{"formula": "Pnma Sb2Se3(100) on P4/nmm BiOI(001)", "xc": "r2SCAN+rVV10 with HSE06 band edges", "valence-band offset (film minus the substrate) [eV]": 1.36, "conduction-band offset (film minus the substrate) [eV]": 0.695}
{"formula": "ZrHf4S6Se4", "sg": "P3m1, no. 156", "case": "at 2 GPa", "xc": "TPSSh", "calculated min. direct gap [eV]": 1.865}